Simulation summary

## Li<sub>4</sub>Co<sub>7</sub>O<sub>14</sub> [C2/m, No. 12]
r2SCAN+U results
unit-cell volume: 452.0 Å³
number of formula units Z: 2
volume per atom: 9.040 Å³

## GeSi<sub>7</sub> [P-4m2, No. 115]
WC results
unit-cell volume (8 atoms): 163.3 Å³

## In<sub>6</sub>AsP<sub>5</sub> [P3m1, No. 156]
r2SCAN+rVV10 results
unit cell volume (Z = 1): 310.9 Å³

## NiCo<sub>4</sub> [I4/mmm, No. 139]
DFT (r2SCAN) results
volume of the unit cell (10 atoms): 107.7 Å³

## CdLi<sub>5</sub> [P-62m, No. 189]
BEEF-vdW results
conventional cell volume: 112.7 Å³
number of atoms in the cell: 6
volume per atom: 18.78 Å³

## Mg<sub>2</sub>HfSnO<sub>6</sub> [P4/mmm, No. 123]
DFT (PBE) results
unit-cell volume (10 atoms): 132.7 Å³

## Cs2V2TeSSe4 [P1]
DFT (PBEsol) results
cell volume: 301.6 Å³
number of formula units Z: 1

## CsMgI3 [P63/mmc]
r2SCAN+rVV10 results
conventional cell volume: 400.7 Å³
number of formula units Z: 2

## BaAc2PtO5 [P4/mbm]
DFT (r2SCAN) results
conventional cell volume (Z = 2): 304.4 Å³

## AgScSe<sub>2</sub> [I4<sub>1</sub>/amd, No. 141]
DFT (r2SCAN) results
unit-cell volume (Z = 4): 355.7 Å³

## Ni<sub>2</sub>In [Pnma, No. 62]
PET-OMat-S (machine-learned potential) results
unit cell volume: 166.5 Å³
number of formula units Z: 4

## CrVO4-type PVO<sub>4</sub> [Cmcm, No. 63]
SevenNet-0 (machine-learned potential) results
remark: not the ground state
unit cell volume: 271.3 Å³
number of formula units Z: 4

## BaAg<sub>3</sub>In [I4mm, No. 107]
DFT (r2SCAN) results
cell volume: 261.9 Å³
number of formula units Z: 2
volume per atom: 26.19 Å³

## Y6Cu2Ga [Immm]
DFT (r2SCAN) results
cell volume V (36 atoms): 927.7 Å³

## YGaF6 [Fm-3m]
DFT (r2SCAN) results
unit cell volume (32 atoms): 533.7 Å³
volume per atom: 16.68 Å³

## MoCu<sub>4</sub>Ni<sub>3</sub> [Pmm2, No. 25]
vdW-DF2 results
cell volume: 105.7 Å³
number of atoms in the cell: 8

## LaPb<sub>2</sub>TaO<sub>6</sub> [Fm-3m, No. 225]
DFT (r2SCAN) results
unit cell volume: 640.4 Å³
number of formula units Z: 4

## GaAl4PAs4 [R3m]
DFT (PBE) results
unit cell volume (hexagonal axes): 690.5 Å³
number of formula units Z: 3
volume per atom: 23.02 Å³

## LiOH [Ama2, No. 40]
hybrid DFT (HSE06) results
cell volume V (12 atoms): 92.61 Å³

## Ag7CuZn16B8O32 [I-42m]
r2SCANh results
cell volume: 1312 Å³
number of formula units Z: 2

## Bi<sub>2</sub>RuTiO<sub>6</sub> [R3, No. 146]
DFT-LDA results
unit cell volume (hexagonal axes): 350.0 Å³
number of formula units Z: 3
volume per atom: 11.67 Å³

## BaNi<sub>2</sub>P<sub>4</sub> [Cccm, No. 66]
DFT (r2SCAN) results
volume of the unit cell: 978.9 Å³
number of atoms in the cell: 56

## Ga<sub>2</sub>Se<sub>2</sub>Te [R-3m, No. 166]
rev-vdW-DF2 results
unit-cell volume (hexagonal axes, Z = 3): 357.0 Å³

## Pr5Co19B6 [P6/mmm]
DFT (PBE) results
cell volume V: 378.3 Å³
number of atoms in the cell: 30